{"formula": "La₂Cu", "sg": "C2/m", "xc": "GGA-PBEsol", "net magnetic moment μ [μ_B/atom]": 0.0}
{"formula": "ZrBeSi", "sg": "P63/mmc", "xc": "r²SCAN", "net magnetic moment μ [μ_B/atom]": 0.0}
{"formula": "VFe₂B", "sg": "Fm3̄m", "xc": "GGA-PBE", "net magnetic moment μ [μ_B/atom]": 0.0}
{"formula": "Ni₂Po₂Cl", "sg": "P3m1", "xc": "r²SCAN", "remark": "the magnetic order is undecided", "net magnetic moment μ [μ_B/atom]": 0.1}
{"formula": "RbMn₂AlO₆", "sg": "R3̄", "xc": "r²SCAN+rVV10", "remark": "the magnetic order is undecided", "net magnetic moment μ [μ_B/atom]": 0.6}
{"formula": "NbTeI₃", "sg": "P2/c", "xc": "r²SCAN+rVV10", "net magnetic moment μ [μ_B/atom]": 0.0}
{"formula": "CaO (burnt lime)", "sg": "P4₂/mnm", "xc": "r²SCAN", "net magnetic moment μ [μ_B/atom]": 0.0}
{"formula": "HgMoO₄ (mercuric molybdate)", "sg": "C2/c", "xc": "r²SCAN", "net magnetic moment μ [μ_B/atom]": 0.0}
{"formula": "NaLaTc2O6", "sg": "R-3", "xc": "r²SCAN+rVV10", "net magnetic moment μ [μ_B/atom]": 0.0}
{"formula": "LiBa₂CuAs₂", "sg": "P6̄m2", "xc": "r²SCAN", "net magnetic moment μ [μ_B/atom]": 0.0}
{"formula": "Rb₂CaVF₆", "sg": "Fm3̄m", "xc": "r²SCAN+U", "remark": "the magnetic order is undecided", "net magnetic moment μ [μ_B/atom]": 0.3}
{"formula": "cementite (Fe3C)", "sg": "Pnma", "xc": "r²SCAN", "net magnetic moment μ [μ_B/atom]": 1.8, "lab value": "saturation moment per atom 1.2 μB (cementite, 291 K, average per Fe atom at 18 C)"}
{"formula": "ZnSO₄ (zinc(II) sulfate)", "sg": "P3₁21", "xc": "GGA-PBE", "net magnetic moment μ [μ_B/atom]": 0.0}
{"formula": "Na₃Fe₂(PO₄)₃", "sg": "C2/c", "xc": "r²SCAN", "net magnetic moment μ [μ_B/atom]": 0.0}
{"formula": "MgCdP₈", "sg": "P1̄", "xc": "r²SCAN", "net magnetic moment μ [μ_B/atom]": 0.0}
{"formula": "RbLuHf₂O₆", "sg": "P3̄m1", "xc": "HSE", "net magnetic moment μ [μ_B/atom]": 0.0}
{"formula": "Ca₂AgSbTe₄", "sg": "Cmmm", "xc": "rev-vdW-DF2", "net magnetic moment μ [μ_B/atom]": 0.0}
{"formula": "CaThI₄", "sg": "P3m1", "xc": "r²SCAN+rVV10", "net magnetic moment μ [μ_B/atom]": 0.0}
{"formula": "CsGaI₄ (cesium tetraiodogallate)", "sg": "P4₂/nmc", "xc": "rev-vdW-DF2", "net magnetic moment μ [μ_B/atom]": 0.0}
{"formula": "MoTe₂ (molybdenum(IV) telluride)", "sg": "P6₃/mmc", "xc": "HSE06+D3", "net magnetic moment μ [μ_B/atom]": 0.0}
{"formula": "KIF₆ (potassium hexafluoroiodate(V))", "sg": "Pmn2₁", "xc": "r²SCAN", "net magnetic moment μ [μ_B/atom]": 0.0}
{"formula": "LaTcSiH", "sg": "P4/nmm", "xc": "r²SCAN", "remark": "the magnetic order is undecided", "net magnetic moment μ [μ_B/atom]": 0.2}
{"formula": "Sc₃Mn₃Co₁₀Ni₂", "sg": "Cm", "xc": "r²SCAN", "net magnetic moment μ [μ_B/atom]": 1.5}
{"formula": "NaPdAg", "sg": "Imma", "xc": "r²SCAN", "net magnetic moment μ [μ_B/atom]": 0.0}